Simulation summary

| Compound | Symmetry | Theory | Remark | Result |
|---|---|---|---|---|
| La2Be2GeO7 | P-421m | DFT (r2SCAN) | signs depend on the cell's orientation | r41 -0.31 pm/V; r63 -0.24 pm/V |
| AgInMg2S4 | No. 121 | DFT (r2SCAN) | signs depend on the cell's orientation | r63 1.81 pm/V; r41 1.30 pm/V |
| In2P4SnZn | No. 121 | DFT (r2SCAN) | signs depend on the cell's orientation | r63 -2.48 pm/V; r41 -2.47 pm/V |
| MgTe3Zn2 | No. 9 | r²SCAN and r²SCAN+rVV10 | signs depend on the cell's orientation | r33 3.60 pm/V; r11 -2.47 pm/V; r62 2.46 pm/V; r21 2.40 pm/V; r42 -1.76 pm/V; r23 -1.75 pm/V |